Calculated properties

Mo2MnB2 (P4/mbm)
functional: r2SCAN
largest site-resolved magnetic moment: 2.75 Bohr magnetons
spontaneous magnetization: 0.00 T
abs(P(EF)): 0.00 %
min(E_non-FM) − EFM: -20 meV per magnetic atom

CaAg₃In₂ (Cmcm, #63)
functional: r2SCAN
number of electrons in occupied 4d states per Ag atom: 9.8
EF-referenced center of mass of the occupied Ag 4d partial DOS: -5.11 eV
number of electrons in occupied 5s states per In atom: 1.3
EF-referenced center of mass of the occupied In 5s partial DOS: -5.74 eV
number of electrons in occupied 5p states per In atom: 2.6
EF-referenced center of mass of the occupied In 5p partial DOS: -2.80 eV

TlPuSn₂Cl₈ (P1̄, #2)
functional: r2SCAN+rVV10
magnitude of ms(Pu) with SOC: 4.55 Bohr magnetons
total spin magnetization with SOC: 4.85 μB per formula unit

La₂PtMgN (P4/mmm, #123)
functional: optB86b-vdW
cell volume per atom: 21.2 Å³ per atom

KNa₂Tl₃Br₆ (C2/m, #12)
functional: r2SCAN+rVV10
cell volume per atom: 32.2 Å³ per atom

ZnTlAlSe3Te (P1), -0.5% biaxial strain in the (001) plane
functional: PET-MAD-S 1.6 (machine-learned potential)
lowest ω_opt(Γ) (< 0 if imaginary): 57.65 cm⁻¹

Na2GeO3 (Cc), (010) surface
functional: r2SCAN
remark: perhaps lowered by a distortion
γ_surf: 0.79 J/m²

V₁₂Rh₃Ga (Pmmm, #47)
functional: r2SCAN
shear modulus of elasticity: 106 GPa
E: 275 GPa
Poisson's ratio: 0.29
density ρ: 7.69 g cm⁻³
bulk modulus B: 221 GPa
elastic anisotropy (universal index): 0.25